compound, symmetry, functional, result
silver copper iodide (AgCu2I4), "C2, #5", PBEsol, conventional cell volume 424.8 Å³; number of atoms in the cell 14; volume per atom 30.34 Å³
gadolinium ruthenium boride (GdRu4B4), "I4_1/acd, #142", r2SCAN, conventional cell volume (72 atoms) 836.6 Å³; volume per atom 11.62 Å³